Simulation summary

| Formula | Space group | System | Theory | Remark | Result |
|---|---|---|---|---|---|
| C | Fd-3m | Mg on C's site next to interstitial C | HSE06 hybrid DFT | Mg_C–C_i(+2) has rearranged away from the named sites | association energy (Fermi energy at the valence band edge, positive = bound) 7.85 eV |
| CsBC3ClF9 | P213 | neutral F vacancy, site 12b at 0.01 0.74 0.95, F-rich | r2SCAN meta-GGA | - | formation enthalpy 4.4 eV |
| Ca$_{3}$Pd$_{6}$Ga$_{2}$ | Im$\bar{3}$m, no. 229 | - | r2SCAN meta-GGA | - | interband imaginary permittivity ε″ at 0.5 eV 54; interband imaginary permittivity ε″ at 0.75 eV 30; interband imaginary permittivity ε″ at 1 eV 29; interband imaginary permittivity ε″ at 1.25 eV 22; interband imaginary permittivity ε″ at 1.5 eV 16; interband imaginary permittivity ε″ at 2 eV 15 |
| Rb$_{6}$CaF$_{8}$ | Fm$\bar{3}$m, no. 225 | - | r2SCAN, quasi-harmonic to first order | - | mean linear thermal expansion coefficient at room temperature from r2SCAN 28.1 ×10⁻⁶ K⁻¹; mode-averaged Grüneisen parameter at room temperature calculated with the r²SCAN functional 1.38; (∂P/∂T)_V at room temperature (r2SCAN) 2.33 MPa/K |
| Ag$_{6}$AuIn | P$\bar{6}$m2, no. 187 | - | r2SCAN meta-GGA | - | Ag-4d N(E$_{F}$) per eV per Ag atom 0.039; Au-5d N(E$_{F}$) per eV per Au atom 0.061; In-5s N(E$_{F}$) per eV per In atom 0.076; In-5p N(E$_{F}$) per eV per In atom 0.52 |
| Rb3OBr | Pm-3m | - | HSE06 + SOC | - | S$_{undoped}$(900 K) -473 uV/K |
| LaCuON | P4/nmm, no. 129 | - | HSE06 hybrid DFT | - | calculated energy gap for one spin direction 3.08 eV |
| PbSi$_{8}$C | R3m, no. 160 | - | PET-OMat-S (machine-learned potential) | without LO-TO splitting | highest phonon wavenumber at q = 0 (without LO–TO splitting) 721 cm-1 |